First-principles data

monoclinic ZnSc3GaAl2O10 [C2/c, no. 15]
functional: r²SCAN
mean surface energy of the equilibrium shape: 0.65 J/m²
share of the equilibrium shape on its main form of face: 67 %
flatness of the equilibrium shape: 3.82
elongation of the equilibrium shape: 1.01
sphericity of the equilibrium shape: 0.66
formation energy of a 5 nm particle: -3.084 eV per atom

tetragonal NbZnGaAl [I-4m2, no. 119]
functional: r²SCAN
reflectance (450 nm): 45 %
reflectance (550 nm): 44 %
reflectance (633 nm): 46 %
reflectance (650 nm): 46 %

monoclinic Mg2ZnAsClI2 [Pm, no. 6]
functional: r²SCAN
highest zone-centre vibration of the computed cell: 311.3 cm⁻¹

hexagonal Sr3SbN [P63/mmc, no. 194]
functional: r2SCAN+rVV10
electron mass (in the ab plane): 0.59 m_e
electron mass (along c): 0.33 m_e

orthorhombic Ba5Nb2O10 [Cmc21, no. 36]
functional: r²SCAN
powder d: 1.37 pm/V
largest d with pump and harmonic polarised alike: 1.94 pm/V
Miller ratio: 0.048 pm/V

rhombohedral YBiSe3 [R3m, no. 160], at 600 kelvin
functional: r2SCAN+rVV10
lattice thermal conductivity (a): 1.9 W/(m K)
lattice thermal conductivity (b): 1.9 W/(m K)
lattice thermal conductivity (c): 0.64 W/(m K)

gallium phosphide (GaP), O dopant on a P site (O_P)
functional: HSE06
zero phonon line (hole capture at charge 0): 1.34 eV

monoclinic BiAl2BO6 [C2/c, no. 15]
functional: r²SCAN
energy of formation: -2.56 eV per atom

Yb2In [Pnma]
functional: r²SCAN
remark: One compound that might be among its lowest competing phases, Yb28In11 (structure by analogy, space group Imm2, with 39 atoms in its primitive cell), went uncalculated, so the energy above the hull may be too low
energy above hull: 0.0 meV/atom

monoclinic NiAlO2 [C2/m, no. 12], (111) surface plane
functional: r²SCAN
surface ionization energy: 4.45 eV

CuI [P-3m1], (10-10) surface, ending in CuI over CuI
functional: r2SCAN+rVV10
filled surface states above valence top: 0.26 eV
empty surface states below conduction bottom: 0.22 eV
tensile surface stress averaged over directions: -0.1 N/m

rhombohedral BaPdZn2 [R-3m, no. 166]
functional: r²SCAN
absorption of a small sphere in water (400 to 700 nm): 31 μm²/μm³
absorption of a small sphere in water (700 to 1350 nm): 5.7 μm²/μm³

orthorhombic Mg2Ir3Sn [Cmmm, no. 65]
functional: r²SCAN
states at the Fermi level: 0.20 per eV per atom

hexagonal Rb2Ag2SeTe [P-6m2, no. 187], biaxially strained by -1% in the (10-10) plane
functional: r²SCAN
theoretical smallest direct gap: 0.238 eV

Rb2TbScTe4 [P2/m], N on Te's site, site 2m at 0.24 0 0.7
functional: HSE06
remark: 4f levels left out
transition level above valence band (0/-1): 0.04 eV
transition level below conduction band (0/-1): 1.68 eV

tetragonal Ti2SiAsTe2 [P-4m2, no. 115]
functional: r2SCAN+rVV10
exfoliation energy: 26.4 meV/Å²
exfoliation energy: 57 meV/atom
layer states at Fermi level: 0.33 per eV per atom
layer work function: 4.81 eV
layer thickness between outermost nuclei: 6.59 Å